DFT results

Q: What does DFT-r2SCAN give for ScAuZn (P-62m)?
A: The 11 component of the elastic stiffness tensor in Voigt notation is 159 GPa, the 12 component of the elastic stiffness tensor in Voigt notation is 97.3 GPa, the 13 component of the elastic stiffness tensor in Voigt notation is 92.9 GPa, the 33 component of the elastic stiffness tensor in Voigt notation is 111 GPa and the 44 component of the elastic stiffness tensor in Voigt notation is 48.4 GPa.

Q: What does r²SCAN+rVV10 give for RbGdHgSe3 (Cmcm)?
A: The effective hole mass parallel to a is 0.34 m_0, the c-axis hole effective mass is 1.8 m_0 and the effective mass of holes in the b direction is 2.8 m_0.

Q: What does r²SCAN+rVV10 give for BaHgSnSe4 (Ama2)?
A: The principal component of the electric field gradient at the barium site is 4.84 ×10²¹ V/m², the asymmetry parameter of the electric field gradient at Ba is 0.80, the Ba NQCC (absolute value) is 27.6 MHz, the highest Ba NQR frequency is 15.2 MHz, the principal component of the electric field gradient at the tin site is -6.68 ×10²¹ V/m² and the asymmetry parameter of the electric field gradient at Sn is 0.44.

Task: estimate the DFT-r2SCAN result for Sr4Ir3C5 (C2/m, No. 12).
Answer: incompressibility 84 GPa

Q: What does mBEEF give for Co2RhNi2Al5 (P4mm) (remark: doubtful)?
A: The ΔHf is -0.9 eV per atom.

Q: What does DFT-r2SCAN give for LaFeNi8Ge4 (I4/mcm, No. 140)?
A: The volume is 13 A^3/atom.

Q: What does DFT-r2SCAN give for Hg2ZnO3 (Cmc2_1, No. 36)?
A: The orbital-resolved DOS at EF for Hg 5d (eV⁻¹ per Hg atom) is 0.009, the orbital-resolved DOS at EF for Zn 3d (eV⁻¹ per Zn atom) is 0.013 and the orbital-resolved DOS at EF for O 2p (eV⁻¹ per O atom) is 0.033.

Q: What does DFT-r2SCAN give for CaAg4Ga2 (P4_2/mnm, No. 136)?
A: The volume is 19 A^3/atom.

Task: estimate the r²SCAN+rVV10 with HSE06 band edges result for an antimony vacancy in Ga3AlSb4 (P-43m, No. 215) (in the growth that favours it most) (remark: further charges may be stable).
Answer: energy of formation for net charge +3 with the electron chemical potential at the VBM 3.42 eV, energy of formation for net charge +2 with the electron chemical potential at the VBM 3.27 eV, energy of formation for net charge +1 with the electron chemical potential at the VBM 2.86 eV, energy of formation for net charge 0 with the electron chemical potential at the VBM 3.21 eV, energy of formation for net charge -1 with the electron chemical potential at the VBM 3.39 eV and energy of formation for net charge -2 with the electron chemical potential at the VBM 4.08 eV

Task: estimate the r²SCAN+rVV10 result for KNa2NbBr8 (P-1, No. 2).
Answer: volume 30 A^3/atom

Task: estimate the DFT-r2SCAN result for a neutral tantalum vacancy in Ti3TaC4 (Cmmm, No. 65) (Ta-rich).
Answer: unrelaxed defect formation energy 8.34 eV and change in total magnetization 0.0 μB

Q: What does r²SCAN with HSE06 band edges give for a samarium dopant on a palladium site in MgPd2PtO6 (Cmmm, No. 65) (remark: 4f levels left out)?
A: The ε(0/1-) − Ev is 0.01 eV and the Ec − ε(0/1-) is 0.48 eV.